Task: estimate the HSE06 hybrid DFT result for BaRuO4F (P-1).
Answer: ε_∞ 3.11, n 1.76, birefringence 0.043, sub-gap reflectivity R 0.076 and high-frequency polarizability α_∞ 11.4 Å³ per formula unit

Q: What does r2SCAN+U give for KCr(CO3)(PO4) (P21)?
A: The main component V_zz of the EFG tensor at K is -2.26 ×10²¹ V/m², the electric field gradient asymmetry η at the potassium nucleus is 0.68, the unsigned quadrupole coupling constant (QCC) of K is 3.29 MHz, the max. NQR freq. (K) is 1.77 MHz, the main component V_zz of the EFG tensor at Cr is -7.54 ×10²¹ V/m² and the electric field gradient asymmetry η at the chromium nucleus is 0.13.